DFT results

crystal  symmetry  method  result  observed
wurtzite CoO  P63mc  r²SCAN+U  mass density 5.21 g/cm3; E_hull (compound itself excluded from the hull) -89 meV atom⁻¹  CoO (cubic, Fm-3m): density = 6.45 g/cm³ (298 K)
K2NiF4-type cesium tetrachlorocadmate  I4/mmm, #139  r2SCAN meta-GGA  mass density 3.63 g/cm3; E_hull (compound itself excluded from the hull) -6 meV atom⁻¹; crystal binding energy relative to isolated atoms 3.04 eV/atom  -